1. tetragonal BaSrNb$_{2}$O$_{6}$ [P4/mmm]: MACE-MPA-0 (machine-learned potential) unit cell volume 139.3 Å³, number of formula units Z 1
2. hexagonal ZrN [P6$_{3}$/mmc]: DFT-LDA cell volume (Z = 2) 48.09 Å³
3. triclinic Gd$_{8}$Ga$_{7}$BO$_{24}$ [P$\bar{1}$]: DFT (r2SCAN) volume of the conventional unit cell 452.0 Å³, number of atoms in the cell 40
4. monoclinic Y$_{3}$Sc$_{3}$AsS$_{5}$ [Cm]: DFT (r2SCAN) unit cell volume (Z = 2) 479.9 Å³, volume per atom 20.00 Å³
5. orthorhombic InGa$_{2}$AlP$_{2}$As$_{2}$ [Fmm2]: hybrid DFT (HSE06) unit cell volume 730.7 Å³, number of atoms in the cell 32
6. cubic BaAg [Pm$\bar{3}$m]: DFT (r2SCAN) unit cell volume (2 atoms) 67.90 Å³
7. CaNiCu2 [R3m]: HISS unit cell volume (hexagonal axes, Z = 3) 214.2 Å³
8. monoclinic Mg$_{2}$AgGaTe$_{3}$Se [Cc]: PET-OMat-S (machine-learned potential) unit-cell volume 1004 Å³, number of atoms in the cell 32, volume per atom 31.38 Å³
9. V$_{2}$CP MAX phase: DFT (PBEsol) unit cell volume (Z = 2) 86.17 Å³
10. CdHg3Te4 [P-43m]: DFT-LDA cell volume V (8 atoms) 264.6 Å³
11. BiP [R3m]: PET-OMAD-S (machine-learned potential) cell volume V (hexagonal axes, Z = 3) 149.4 Å³, volume per atom 24.90 Å³
12. orthorhombic In$_{8}$P$_{7}$As [Fmm2]: PET-OMat-S (machine-learned potential) cell volume V 1717 Å³, number of formula units Z 4
13. Zn2In2S5 [P-3m1]: vdW-DF-C09 volume of the unit cell (9 atoms) 173.3 Å³
14. tetragonal SrCa$_{2}$LaRu [P4/mmm]: DFT (r2SCAN) unit cell volume 181.2 Å³, number of formula units Z 1
15. tetragonal Pb$_{2}$HgSeTe$_{2}$ [I4/mmm]: DFT-LDA cell volume 349.6 Å³, number of formula units Z 2
16. monoclinic Pb$_{2}$GeTe$_{2}$Se [C2/c]: DFT (r2SCAN) unit cell volume 727.9 Å³, number of atoms in the cell 24
17. monoclinic Fe$_{2}$CoNi [P2/m]: DFT (r2SCAN) volume of the conventional unit cell (12 atoms) 137.0 Å³
18. orthorhombic BPS$_{4}$ [I222]: DFT (r2SCAN) conventional cell volume 285.4 Å³, number of formula units Z 2, volume per atom 23.78 Å³
19. BaCaY4O8 [F-43m]: DFT (PBEsol) volume of the unit cell (56 atoms) 918.5 Å³
20. triclinic C$_{16}$H$_{10}$Fe$_{4}$O$_{12}$S$_{4}$ [P$\bar{1}$]: r2SCAN+rVV10 cell volume V (Z = 1) 617.8 Å³, volume per atom 13.43 Å³
21. orthorhombic ThMnAl [Imma]: DFT (r2SCAN) unit cell volume 250.3 Å³, number of atoms in the cell 12
22. tetragonal ScNbO$_{4}$ [P$\bar{4}$m2]: DFT (PBEsol) volume of the unit cell (6 atoms) 62.39 Å³
23. orthorhombic Ta$_{3}$Al [Cmcm]: DFT (PBEsol) unit-cell volume 272.7 Å³, number of formula units Z 4
24. monoclinic MgInTe$_{2}$I [P2/m]: PET-OMAD-S (machine-learned potential) cell volume (5 atoms) 157.1 Å³, volume per atom 31.42 Å³